Computed values

Co$_{3}$CrV$_{2}$ (space group Cmmm); DFT (r2SCAN); largest spin magnetic moment in an atom-centered sphere 2.46 Bohr magnetons
PtFeLa$_{2}$O$_{6}$ (space group P$\bar{1}$); r2SCAN+U; largest spin magnetic moment in an atom-centered sphere 3.35 Bohr magnetons